DFT results

Within DFT-PBEsol, ZnCd2SeTe2 (Cm) is found to have a polycrystalline transverse sound velocity of 1.748 km s⁻¹ and a Debye temperature (elastic) of 188.6 K.